First-principles data

Calculations on VSbO4 (P21/m) with r²SCAN+rVV10 yield an ε(0) of 28.2.

Calculations on Ni3Sn2O2 (R-3m) with DFT-PBEsol yield an E_f of -0.52 eV per atom.